* V3CrIr4 in Cmmm: r2SCAN+SOC m_orb(Cr) for M ∥ b 0.033 μ_B, orbital magnetic moment of chromium with spins along the a axis 0.019 μ_B